First-principles data

double perovskite Ca2InOsO6 by r²SCAN -> hole effective mass mh* normal to the (001) plane 2.0 m_0, hole effective mass along the b axis 2.7 m_0, hole effective mass along a 3.4 m_0
orthorhombic LaBiSe3 (No. 62) by r2SCAN+rVV10 -> hole effective mass along a 0.53 m_0, hole effective mass along the b axis 0.83 m_0, effective hole mass along the crystallographic c axis 1.2 m_0
tetragonal K3ZnBr5 (No. 140) by r2SCAN+rVV10 -> hole effective mass mh* in the (001) plane 2.6 m_0, effective hole mass along the crystallographic c axis 3.0 m_0
B-type Pm2O3 by r²SCAN -> hole effective mass along the b axis 3.2 m_0, hole mass 17° off the bc-plane normal 4.5 m_0, hole effective mass at 17 degrees from the crystallographic c direction 14 m_0
rhombohedral BaNiF6 (No. 166) by r2SCAN+U -> hole effective mass mh* in the (001) plane 6.2 m_0, effective hole mass along the crystallographic c axis 3.0 m_0
monoclinic ordered Sr0.5Ca0.5TiGeO5 (No. 4) by r²SCAN -> m*h (10° off [101]) 1.5 m_0, m*h (6° off [10−1]) 4.4 m_0, hole effective mass along the b axis 16 m_0
orthorhombic CaNi2O4 (No. 57) by r2SCAN+U -> hole effective mass along a 0.83 m_0, hole effective mass along the b axis 1.7 m_0, effective hole mass along the crystallographic c axis 4.8 m_0
monoclinic C6H2KN3O7 (No. 11) by r2SCAN+rVV10 -> hole eff. mass (3° from a) 1.2 m_0, hole effective mass along the b axis 10 m_0, m* of holes at 3° from the normal to (001) 18 m_0